Within r2SCAN+rVV10 with HSE06 band edges, Fm-3m Ag(100) on C2/m BiS2(10-1) (remark: this method failed a lab check: a barrier's change between two metals on one substrate) is found to have an n-SBH of 0.559 eV and a p-SBH of 0.867 eV.

the strontium palladium antimonide SrPdSb [P-6m2] was studied in PET-OMat-S (machine-learned potential), where its VRH shear modulus G equals 16.72 GPa, its isotropic Young's modulus in the Voigt–Reuss–Hill (VRH) scheme equals 45.59 GPa, its second-order elastic constant C11 equals 103.6 GPa, its second-order elastic constant C12 equals 74.97 GPa, its second-order elastic constant C13 equals 39.22 GPa and its second-order elastic constant C33 equals 50.25 GPa.